TbCd3 (Cmcm) was studied in PBE, where its unit cell volume (Z = 4) equals 383.7 Å³ and its volume per atom equals 23.98 Å³. CdPb₄Se₂Te₃ (#8) was studied in PBEsol, where its unit cell volume (20 atoms) equals 600.6 Å³. Within HSE06+D3, Nd3AlO6 (Cmc21) is found to have a unit cell volume (Z = 4) of 571.2 Å³. Within HSE06, Zr2IrCo (Cmcm) is found to have a unit cell volume (Z = 4) of 276.3 Å³. Within AM05, Pt₃Hf₂ (#139) is found to have a unit cell volume of 171.1 Å³ and a number of formula units Z of 2. Within LAK, AuAl (P-6m2) is found to have a unit cell volume of 38.45 Å³ and a number of atoms in the cell of 2. Ta₃Ca₂KO₁₀ (#11) was studied in r²SCAN, where its unit cell volume equals 890.2 Å³ and its number of formula units Z equals 4. Within PBEsol, ordered Ga₀.₅Al₀.₅P (#12) is found to have a unit cell volume (16 atoms) of 329.0 Å³. Within PET-OMAD-S (machine-learned potential), Ba2CdC3N6 (C2/m) is found to have a unit cell volume (24 atoms) of 411.7 Å³. Within PET-OMAD-S (machine-learned potential), Cd₂MgSe₂Te (#156) is found to have a unit cell volume of 177.8 Å³ and a number of atoms in the cell of 6. CrVB₂ (#8) was studied in r²SCAN, where its unit cell volume (Z = 8) equals 274.9 Å³. Sc4PS4 (I4/m) was studied in PBEsol, where its unit cell volume (18 atoms) equals 343.0 Å³. Within MACE-MPA-0 (machine-learned potential), SnZrGeSiO₈ (#6) is found to have a unit cell volume of 130.3 Å³, a number of formula units Z of 1 and a volume per atom of 10.86 Å³. Within r²SCAN, SmF3 (Pnma) is found to have a unit cell volume of 204.3 Å³ and a number of atoms in the cell of 16. IrRhZnAl (F-43m) was studied in optB88-vdW, where its unit cell volume equals 221.1 Å³ and its number of atoms in the cell equals 16. Within rMS-RPBEl, PdRuSc₂ (#123) is found to have a unit cell volume of 69.16 Å³ and a number of atoms in the cell of 4.